NiGe2 [Cmce] | r2SCAN meta-GGA | volume of the conventional unit cell: 355.4 Å³ | number of formula units Z: 8
strontium bromide [Pnma, no. 62] | DFT-LDA | volume of the conventional unit cell (12 atoms): 380.2 Å³
MoIr2Si2 [P-3m1, no. 164] | r2SCAN meta-GGA | volume of the conventional unit cell (5 atoms): 73.56 Å³
Ba2Pt [P-3m1] | r2SCAN+rVV10 | volume of the conventional unit cell: 133.9 Å³ | number of formula units Z: 1
LiMgLa2Rh2Si4 [C222, no. 21] | DFT (PBEsol) (remark: doubtful: it relaxed to a cell whose proportions differ from the given one's by over 8%) | volume of the conventional unit cell: 358.1 Å³ | number of atoms in the cell: 20 | volume per atom: 17.90 Å³
TaMoC2 [P-3m1, no. 164] | SevenNet-l3i5 (machine-learned potential) | volume of the conventional unit cell (Z = 1): 45.41 Å³
Na3C4H [Pmma, no. 51] | r2SCAN+rVV10 | volume of the conventional unit cell (16 atoms): 258.6 Å³ | volume per atom: 16.16 Å³
VWSSe3 [P3m1] | PBE+D3(BJ) | volume of the conventional unit cell (Z = 1): 113.3 Å³
AcInO3 [Imma, no. 74] | r2SCAN meta-GGA | volume of the conventional unit cell: 293.8 Å³ | number of atoms in the cell: 20 | volume per atom: 14.69 Å³
tungsten diphosphide [C2/m, no. 12] | PET-MAD-S 1.6 (machine-learned potential) | volume of the conventional unit cell (12 atoms): 176.3 Å³ | volume per atom: 14.69 Å³
Sr2Pd2SiGe5 [Amm2, no. 38] | r2SCAN meta-GGA | volume of the conventional unit cell: 405.1 Å³ | number of formula units Z: 2
CaLaZnCu [P3m1] | HSE03+SOC | volume of the conventional unit cell: 108.6 Å³ | number of atoms in the cell: 4
BaRh2GeAs [Fmm2, no. 42] | SOGGA | volume of the conventional unit cell (Z = 4): 410.0 Å³
LaNiSi [I4_1md, no. 109] | DFT-LDA | volume of the conventional unit cell (Z = 4): 231.4 Å³
ZrCu2Ge2 [Fmmm] | r2SCAN+SOC | volume of the conventional unit cell: 308.1 Å³ | number of formula units Z: 4 | volume per atom: 15.40 Å³
LiCuBe2 [Fm-3m] | DFT (PBEsol) | volume of the conventional unit cell: 153.9 Å³ | number of formula units Z: 4